First-principles data

Mg3Mn2O8 in Cmce, at 600 K by r2SCAN+U → a-axis phonon thermal conductivity κph 4.5 W/(m·K), lattice contribution to the b-axis thermal conductivity 4.0 W/(m·K), phonon thermal conductivity parallel to c 4.9 W/(m·K)
KGaTi₂O₆ in C2/c by r2SCAN meta-GGA → ΔHf -2.81 eV/atom